First-principles data

When chalcopyrite zinc tin arsenide is calculated with r²SCAN+rVV10, the mean surface energy of the equilibrium morphology is 0.834 J/m², the Wulff area ratio A_{hkl}/A_total for the dominant form is 42 %, the degree of flatness of the equilibrium particle shape is 1, the elongation of the equilibrium crystal shape is 1.06, the sphericity of the equilibrium crystal shape is 0.96 and the formation energy ΔEf for a 5 nm crystallite is -0.086 eV/atom.
We ran r²SCAN+rVV10 with HSE06 band edges on Cu3Au(111) on GaN(11−20) (wurtzite structure) and found that its n-type Schottky barrier is 1.46 eV.
We ran r2SCAN on Na2Cr2O7·2H2O (P21) and found that its energy above hull (E_hull) is 1 meV per atom, its cohesive energy Ec is 4.22 eV/atom and its density is 2.43 g/cm³. Experiment gives it a density of 2.348 g/cm³ (monoclinic, 298 K).
When 3R-NbS2 (R3m) is calculated with BEEF-vdW, the average volume per atom is 21 Å³ per atom.
When Cu in an interstitial position (Cu_{i}) in beta-silicon carbide is calculated with HSE06, the donor ionization energy (0/+1) is 0.04 eV.
When BaWO4 (barium tungstate) (Cmcm) is calculated with r2SCAN, the energy above hull (E_hull) is 109 meV per atom, the cohesive energy Ec is 6.33 eV/atom, the density is 7.53 g/cm³ and the formation energy with SOC is -2.757 eV/atom. In the lab, BaWO4 (I41/a) shows a formation enthalpy of -407.7 kcal/mol (298 K). In the lab, BaWO4 (tetragonal, I41/a) shows a density of 6.4 g/cm³.
We ran r2SCAN on LiNi3Si (lithium nickel silicide) (Cmcm) and found that its average Bader volume per Li atom is 2.5 Å³, its average Bader volume per Ni atom is 12.3 Å³ and its average Bader volume per Si atom is 11.9 Å³.
When CsRb2As (Fm-3m) is calculated with PBEsol, the average volume per atom is 38 Å³ per atom.
When SrIrGe (strontium iridium germanide) (P63/mmc) is calculated with r2SCAN, the bare conduction-electron plasma energy Ep is 4.98 eV, the minimum unscreened ħω_p over polarizations is 2.44 eV, the lowest bulk plasmon energy is 13.81 eV, the localised surface plasmon Q factor (−ε1/ε2) for 633 nm light is 0.16 and the solar absorptance at zero transmittance is 44 %.
When Bi2WO6 (bismuth tungstate) (P42/mnm) is calculated with r²SCAN + spin-orbit coupling, the relaxation-time-normalized electrical conductivity of the undoped crystal at 900 K is 0.0011 ×10¹⁸ per Ω m s.
When a neutral Sc vacancy (site 2 of 5) in YSc5AlN7 (Cm) (28-atom cell) is calculated with HSE06 (remark: doubtful: the moment doesn't fit the electron count, so bands are partly filled on this k-mesh), the calculated widest DOS gap near the Fermi level EF is 0.672 eV, the calculated occupied-unoccupied gap is 0.000 eV, the net spin magnetization integrated over the cell is 2.25 μB and the maximum local spin moment is 0.482 μB.
We ran r2SCAN on LiMoN2 (lithium molybdenum nitride) (R3m) and found that its density is 5.65 g/cm³, its cohesive energy Ec is 4.82 eV/atom and its density of states at the Fermi level is 0.603 per eV per atom.